Calculated properties

| compound | symmetry | method | result |
|---|---|---|---|
| IrSiTe | P2_1/c | PBEsol | unit-cell volume 230.5 Å³; number of atoms in the cell 12 |
| In4Te3 | Pnnm | r2SCAN+rVV10 | volume of the unit cell 903.6 Å³; number of atoms in the cell 28; volume per atom 32.27 Å³ |
| Al2MoNb3C2 | P3m1 | PBEsol | unit cell volume 112.0 Å³; number of formula units Z 1; volume per atom 13.99 Å³ |
| Pd5Pt4 | I4/mmm | r2SCAN | volume of the conventional unit cell 274.0 Å³; number of formula units Z 2 |
| ZnF2 | P2_1/m | HSE06 | volume of the unit cell 71.22 Å³; number of atoms in the cell 6; volume per atom 11.87 Å³ |
| Zr2O | P-3m1 | HSE06 | cell volume V 47.65 Å³; number of atoms in the cell 3 |
| InPSTe2 | Imm2 | MACE-MPA-0 (machine-learned potential) | unit cell volume 562.6 Å³; number of atoms in the cell 20 |
| HgPb2CdSTe3 | Pm | rSCAN | cell volume V 296.7 Å³; number of atoms in the cell 8; volume per atom 37.08 Å³ |